First-principles data

Within r2SCAN, BiSc2TeO8 (space group Cmmm, No. 65) is found to have an optical dielectric constant (real part, 633 nm) of 3.8 and an Im(ε) at 633 nm of 0.61.

Sc2Mg5Zr (space group Amm2) was studied in r2SCAN, where its elastic modulus c44 equals 62.3 GPa, its elastic modulus c55 equals 16.9 GPa and its elastic modulus c66 equals 62.8 GPa.

Within r2SCAN, RbMn5Se8 (space group C2/m, No. 12) is found to have a worst-axis ρ0λ of 62.9 ×10⁻¹⁶ Ω m² and a degree of spin polarization of the current of 100 %.

Within r2SCAN, CsInZrTe3 (space group P21/c, No. 14) is found to have an E_form of -0.98 eV/atom.

ThCo9Si2 (space group I41/amd) was studied in r2SCAN, where its average Bader volume per Th atom equals 19.9 Å^3, its average Bader volume per Co atom equals 11.9 Å^3 and its average Bader volume per Si atom equals 11.6 Å^3.

Within r2SCAN+rVV10, a film of cubic Ge(100) on cubic LiCl(100) is found to have a work of separation of 0.228 J/m², a d_min (film–substrate) of 2.87 Å and an interfacial dipole energy of 0.232 eV.

Sc2AsTe (space group P63/mmc, No. 194) was studied in r2SCAN, where its a-axis thermal pressure coefficient at room temperature equals 2.6 MPa/K, its thermal pressure coefficient along the b axis at room temperature equals 2.6 MPa/K and its c-axis thermal pressure coefficient at room temperature equals 2.6 MPa/K.

Within r2SCAN, YMgInGa (space group Pmmm) is found to have a n(Y 4d) per atom summed over filled states of 2.5, a normalized first moment of the occupied Y 4d projected density of states about EF of -1.92 eV, a n(In 5s) per atom summed over filled states of 1.2, a normalized first moment of the occupied In 5s projected density of states about EF of -5.67 eV, a n(In 5p) per atom summed over filled states of 2.4 and a normalized first moment of the occupied In 5p projected density of states about EF of -2.54 eV.